compound  symmetry  method  remark  intrinsic thermopower along the most conductive direction at 900 K [μV/K]  intrinsic S at T = 900 K along the principal axis with the second-largest σ [μV/K]  thermoelectric power of the undoped crystal along its least conducting principal axis at 600 K [μV/K]  thermoelectric power of the undoped crystal along its least conducting principal axis at 900 K [μV/K]
Cu2P7  C2/m  r2SCAN+SOC  The undoped crystal's own electrons and holes change the coefficient by 10 μV/K or more up to 10¹⁸ per cm³ at 900 K, and the second set's often at heavier doping and lower temperature too. Those values hang on the gap, and on giving electrons and holes the same relaxation time. r2SCAN usually makes a gap too narrow  105  -83  238  135